Computed values

- RbKZrBr₆ [P3̄1c]: r²SCAN+rVV10 electric field gradient (EFG) Vzz at bromine nuclei 14.5 ×10²¹ V/m², bromine electric field gradient (EFG) asymmetry parameter 0.17, Br NQCC (absolute value) 108 MHz, highest Br NQR frequency 54.3 MHz
- TiRhCu₂ [I4/mmm]: DFT-PBEsol compression modulus 194 GPa